Task: estimate the r2SCAN + spin-orbit coupling result for orthorhombic YCl₂F [Immm].
Answer: valence-band spin splitting 0.00 meV, valence-band linear Rashba/Dresselhaus spin-splitting coefficient 0.00 eV Å, SOC-induced conduction-band spin splitting 0.00 meV and spin-splitting coefficient αCB 0.00 eV Å

Task: estimate the r2SCAN + spin-orbit coupling result for monoclinic HfTiS₄ [P2/m].
Answer: valence-band spin splitting 0.00 meV, valence-band linear Rashba/Dresselhaus spin-splitting coefficient 0.00 eV Å, SOC-induced conduction-band spin splitting 0.00 meV and spin-splitting coefficient αCB 0.00 eV Å

Task: estimate the r2SCAN + spin-orbit coupling result for triclinic C₁₂H₁₄N₂O₄SZn [P1̄].
Answer: valence-band spin splitting 0.00 meV, valence-band linear Rashba/Dresselhaus spin-splitting coefficient 0.00 eV Å, SOC-induced conduction-band spin splitting 0.00 meV and spin-splitting coefficient αCB 0.00 eV Å

Q: What does r2SCAN + spin-orbit coupling give for triclinic Sr₂MgZn₂Sn₂(PO₄)₄ [P1]?
A: The valence-band spin splitting is 2 meV, the SOC-induced conduction-band spin splitting is 0.00 meV and the spin-splitting coefficient αCB is 0.06 eV Å.

Task: estimate the r2SCAN + spin-orbit coupling result for cubic Ge₃As₄ [P4̄3m].
Answer: valence-band spin splitting 13 meV and SOC-induced conduction-band spin splitting 0.00 meV

Task: estimate the r2SCAN + spin-orbit coupling result for monoclinic CsTaV₂O₈ [P2₁/m].
Answer: valence-band spin splitting 0.00 meV, valence-band linear Rashba/Dresselhaus spin-splitting coefficient 0.00 eV Å, SOC-induced conduction-band spin splitting 0.00 meV and spin-splitting coefficient αCB 0.00 eV Å

Task: estimate the r2SCAN + spin-orbit coupling result for anti-B-sesquioxide-type Mg₃N₂ [C2/m].
Answer: valence-band spin splitting 0.00 meV, valence-band linear Rashba/Dresselhaus spin-splitting coefficient 0.00 eV Å, SOC-induced conduction-band spin splitting 0.00 meV and spin-splitting coefficient αCB 0.00 eV Å

Q: What does r2SCAN + spin-orbit coupling give for orthorhombic Ba₂CuPaS₅ [Cmc2₁]?
A: The valence-band spin splitting is 0.00 meV, the valence-band linear Rashba/Dresselhaus spin-splitting coefficient is 0.06 eV Å and the SOC-induced conduction-band spin splitting is 2 meV.

Task: estimate the r2SCAN + spin-orbit coupling result for orthorhombic Cs₅OBrCl₂ [Immm].
Answer: valence-band spin splitting 0.00 meV, valence-band linear Rashba/Dresselhaus spin-splitting coefficient 0.00 eV Å, SOC-induced conduction-band spin splitting 0.00 meV and spin-splitting coefficient αCB 0.00 eV Å

Q: What does r2SCAN + spin-orbit coupling give for rhombohedral LiNbCl₆ [R3̄]?
A: The valence-band spin splitting is 0.00 meV, the valence-band linear Rashba/Dresselhaus spin-splitting coefficient is 0.00 eV Å, the SOC-induced conduction-band spin splitting is 0.00 meV and the spin-splitting coefficient αCB is 0.00 eV Å.

Q: What does r2SCAN + spin-orbit coupling give for monoclinic C₁₀H₁₈CaCl₂N₂O₄ [P2₁/c]?
A: The valence-band spin splitting is 0.00 meV, the valence-band linear Rashba/Dresselhaus spin-splitting coefficient is 0.00 eV Å, the SOC-induced conduction-band spin splitting is 0.00 meV and the spin-splitting coefficient αCB is 0.00 eV Å.

Q: What does r2SCAN + spin-orbit coupling give for monoclinic C₁₁H₁₀N₂O₂ [P2₁]?
A: The valence-band spin splitting is 0.00 meV and the SOC-induced conduction-band spin splitting is 0.00 meV.